When BaBiSnF7 in P2_1, #4 is calculated with r2SCAN meta-GGA, the volume of the unit cell is 332.4 Å³ and the number of atoms in the cell is 20.
When Ca2RhAgN in P4/mmm, #123 is calculated with BEEF-vdW, the volume of the unit cell is 100.1 Å³ and the number of formula units Z is 1.
We ran r2SCAN meta-GGA on D019 MgCd3 and found that its volume of the unit cell is 168.2 Å³ and its number of atoms in the cell is 8.
We ran r2SCAN+rVV10 on Cs2Te2S in Pnma, #62 and found that its volume of the unit cell (Z = 4) is 782.2 Å³ and its volume per atom is 39.11 Å³.
When Ru3Rh2NiAl6 in Immm, #71 is calculated with SevenNet-l3i5 (machine-learned potential), the volume of the unit cell is 320.0 Å³ and the number of atoms in the cell is 24.
We ran DFT (PBE) on CdZn4Se5 in R3m and found that its volume of the unit cell (hexagonal axes, 30 atoms) is 739.3 Å³.
We ran r2SCAN meta-GGA on Ni4Si3 in Cmcm, #63 and found that its volume of the unit cell (28 atoms) is 334.0 Å³.
When LaCoO2F in P4/mmm, #123 is calculated with r2SCAN meta-GGA, the volume of the unit cell is 61.00 Å³ and the number of atoms in the cell is 5.
When InGa3Al2P6 in C2, #5 is calculated with r2SCAN meta-GGA, the volume of the unit cell is 508.7 Å³ and the number of atoms in the cell is 24.
When InGaS2 in P4/mmm, #123 is calculated with PET-OMAD-S (machine-learned potential), the volume of the unit cell is 79.74 Å³, the number of atoms in the cell is 4 and the volume per atom is 19.93 Å³.
When Sn3Pb5O8 in I4mm, #107 is calculated with SevenNet-l3i5 (machine-learned potential), the volume of the unit cell (Z = 2) is 657.1 Å³ and the volume per atom is 20.53 Å³.
When shandite-type Rh3Pb2Se2 is calculated with DFT (PBE), the volume of the unit cell (hexagonal axes, Z = 3) is 443.9 Å³.
When AuIn2 in P-3m1, #164 is calculated with PET-OMAD-S (machine-learned potential), the volume of the unit cell is 67.52 Å³ and the number of atoms in the cell is 3.
We ran r2SCAN+U+rVV10 on Zn2MnO4 in Imma and found that its volume of the unit cell is 288.1 Å³, its number of atoms in the cell is 28 and its volume per atom is 10.29 Å³.
We ran r2SCAN+rVV10 on scandium antimonide (ScSb) in P6_3/mmc, #194 and found that its volume of the unit cell (4 atoms) is 103.3 Å³.
When NiAlGe2 in Cmce is calculated with r2SCAN meta-GGA, the volume of the unit cell (32 atoms) is 486.4 Å³.